DFT results

CsLaHf2O6 (#65) was studied in DFT (r2SCAN), where its net magnetic moment equals 0.00 μB/formula unit.
Al3O3(PO4) (#160) was studied in DFT (r2SCAN), where its net magnetic moment equals 0.00 μB/formula unit.
BaHfF6 (Cmme) was studied in DFT (r2SCAN), where its net magnetic moment equals 0.00 μB/formula unit.
Within r2SCAN+U, columbite NiNb2O6 is found to have a net magnetic moment of 2.00 μB/formula unit.
Y3B2 (#47) was studied in DFT (r2SCAN), where its net magnetic moment equals 0.01 μB/formula unit.
Within DFT (PBE), Mn6Ga2CN (#123) (remark: another spin order may be lower) is found to have a net magnetic moment of 7.13 μB/formula unit.
Within r2SCAN+rVV10, Cr2Bi3 (#71) is found to have a net magnetic moment of 0.00 μB/formula unit.
Pt5Ni (#65) was studied in LAK, where its net magnetic moment equals 3.00 μB/formula unit.
SrFe2Mn2O8 (#148) was studied in DFT (r2SCAN), where its net magnetic moment equals 0.00 μB/formula unit.
Within DFT (PBEsol), La2FeIr4Pb3 (#115) (remark: another spin order may be lower) is found to have a net magnetic moment of 2.97 μB/formula unit.
KTi2S4 (P21/m) was studied in DFT (r2SCAN) (remark: the magnetic order is undecided), where its net magnetic moment equals 1.00 μB/formula unit.
Sc3SeS3 (I4132) was studied in DFT (r2SCAN), where its net magnetic moment equals 0.00 μB/formula unit.
Within DFT (PBEsol), FrOsF6 (#166) (remark: other calculations of this phase find no net moment) is found to have a net magnetic moment of 3.00 μB/formula unit.
Fe2Nb5VSe20 (#6) was studied in r2SCAN+rVV10, where its net magnetic moment equals 0.00 μB/formula unit.
RbCrF6 (#148) was studied in optPBE-vdW, where its net magnetic moment equals 1.00 μB/formula unit.
Within DFT (r2SCAN), Co2FeAl (Fm-3m) is found to have a net magnetic moment of 5.02 μB/formula unit.
Y4ZnS3 (#166) was studied in DFT (r2SCAN), where its net magnetic moment equals 0.00 μB/formula unit.
Within PBEsol+SOC, YbFeGe (#12) (remark: 4f moments left out; other calculations of this phase find no net moment) is found to have a net magnetic moment of 1.02 μB/formula unit.
Within r2SCAN+rVV10, CaGeSBr (#164) is found to have a net magnetic moment of 0.00 μB/formula unit.
Within DFT (r2SCAN), TiAlIr2Co4 (#25) (remark: another spin order may be lower) is found to have a net magnetic moment of 5.91 μB/formula unit.
Within SCAN, VPd3 (Pm-3m) (remark: other calculations of this phase find no net moment) is found to have a net magnetic moment of 1.35 μB/formula unit.
Within DFT (r2SCAN), MnTi2F9 (#164) (remark: the magnetic order is undecided) is found to have a net magnetic moment of 6.0 μB/formula unit.
Ag2MnSiO5 (#129) was studied in PBE+U (remark: another spin order may be lower), where its net magnetic moment equals 3.01 μB/formula unit.
Within DFT (r2SCAN), L21 Co2MnGe is found to have a net magnetic moment of 5.02 μB/formula unit.
Ru2Co3PtAl6 (#123) was studied in PBEsol+SOC, where its net magnetic moment equals 0.42 μB/formula unit.
Au3In7 (#229) was studied in DFT (r2SCAN), where its net magnetic moment equals 0.00 μB/formula unit.
Within DFT (r2SCAN), Ca2ReC2 (#62) is found to have a net magnetic moment of 0.00 μB/formula unit.
Within PBE+U, LiPdMnF6 (#102) (remark: other calculations of this phase find no net moment) is found to have a net magnetic moment of 4.00 μB/formula unit.
Mg3BN3 (P63/m) was studied in r2SCAN+rVV10, where its net magnetic moment equals 0.00 μB/formula unit.
Within DFT (r2SCAN), CoPd (#63) is found to have a net magnetic moment of 2.39 μB/formula unit.
Within DFT (PBE), RbGd2F7 (#127) is found to have a net magnetic moment of 0.00 μB/formula unit.
Within DFT (r2SCAN), Fe3CoB4 (#6) is found to have a net magnetic moment of 0.00 μB/formula unit.